Calculated properties

With DFT-r2SCAN, we obtain for NaAcW2O8 (I-4) an effective mass of holes in the a–b plane of 2.9 m_0 and a c-axis hole effective mass of 14 m_0.